Computed values

[r2SCAN + spin-orbit coupling] Zr3Ni4Sb2As2 (space group I-42m) (remark: The undoped crystal's own electrons and holes change the coefficient by 10 μV/K or more up to 10¹⁸ per cm³ at 600 K and up to 10²⁰ at 900 K, and the second set's often at heavier doping and lower temperature too. Those values, of which some even have their sign reversed, hang on the gap, and on giving electrons and holes the same relaxation time. r2SCAN usually makes a gap too narrow. HSE06 gives these bands a gap of 0.75 eV): undoped conductivity over relaxation time (300 K) = 2.2e-05 ×10¹⁸ per Ω m s, undoped conductivity over relaxation time (600 K) = 0.023 ×10¹⁸ per Ω m s, undoped conductivity over relaxation time (900 K) = 0.32 ×10¹⁸ per Ω m s
[r2SCAN + spin-orbit coupling] Ag2BaSiSe4 (space group I-42m, #121) (remark: The undoped crystal's own electrons and holes change the coefficient by 10 μV/K or more up to 10¹⁸ per cm³ at 900 K, and the second set's often at heavier doping and lower temperature too. Those values hang on the gap, and on giving electrons and holes the same relaxation time. r2SCAN usually makes a gap too narrow. HSE06 gives these bands a gap of 1.21 eV): undoped conductivity over relaxation time (600 K) = 0.0025 ×10¹⁸ per Ω m s, undoped conductivity over relaxation time (900 K) = 0.044 ×10¹⁸ per Ω m s